{"compound": "TaNb3C4", "space_group": "Pm-3m, #221", "method": "r2SCAN", "unit cell volume [Å³]": 90.98, "number of formula units Z": 1}
{"compound": "Rb2Sb2TeSe3", "space_group": "P1, #1", "method": "r2SCAN", "unit cell volume [Å³]": 312.2, "number of formula units Z": 1}
{"compound": "Al2InB3As6", "space_group": "Cm", "method": "r2SCAN", "cell volume [Å³]": 457.5, "number of formula units Z": 2}
{"compound": "RTA (RbTiO(AsO4))", "method": "HSEsol", "conventional cell volume [Å³]": 931.2, "number of atoms in the cell": 64, "volume per atom [Å³]": 14.55}
{"compound": "PbSnSeTe", "space_group": "R3m", "method": "PBEsol", "volume of the conventional unit cell (hexagonal axes, 12 atoms) [Å³]": 356.4}
{"compound": "LaAuAl3", "space_group": "I4mm", "method": "r2SCAN", "unit-cell volume [Å³]": 208.4, "number of atoms in the cell": 10}
{"compound": "AlFeO3", "space_group": "Amm2, #38", "method": "SevenNet-0 (machine-learned potential)", "remark": "not the ground state", "unit-cell volume [Å³]": 111.0, "number of atoms in the cell": 10}
{"compound": "Hf4TiMo", "space_group": "Amm2, #38", "method": "PET-MAD-S 1.6 (machine-learned potential)", "volume of the conventional unit cell (12 atoms) [Å³]": 244.3, "volume per atom [Å³]": 20.36}
{"compound": "CuSnF6", "space_group": "P-1, #2", "method": "r2SCAN", "conventional cell volume [Å³]": 105.0, "number of atoms in the cell": 8}
{"compound": "LaInSe2", "space_group": "P2_1, #4", "method": "PBEsol", "remark": "doubtful: it relaxed to a cell whose proportions differ from the given one's by over 8%", "conventional cell volume [Å³]": 206.7, "number of atoms in the cell": 8}
{"compound": "wurtzite GaAs", "method": "GFN1-xTB (tight binding)", "cell volume V [Å³]": 96.31, "number of formula units Z": 2}
{"compound": "Ti2PbSnO6", "space_group": "R-3, #148", "method": "PBE", "volume of the unit cell (hexagonal axes, Z = 3) [Å³]": 477.5, "volume per atom [Å³]": 15.92}
{"compound": "PtAuTe4", "space_group": "P-3m1", "method": "r2SCAN+rVV10", "volume of the conventional unit cell [Å³]": 304.2, "number of formula units Z": 2, "volume per atom [Å³]": 25.35}
{"compound": "FeCu2Co2Pt4", "space_group": "Cm, #8", "method": "r2SCAN", "unit cell volume [Å³]": 241.2, "number of formula units Z": 2}
{"compound": "LiSrN", "space_group": "P42/mmc", "method": "r2SCAN", "unit cell volume [Å³]": 109.3, "number of formula units Z": 2}
{"compound": "K4HgP2", "space_group": "R-3m, #166", "method": "PET-OMAD-S (machine-learned potential)", "volume of the conventional unit cell (hexagonal axes, Z = 3) [Å³]": 729.7, "volume per atom [Å³]": 34.75}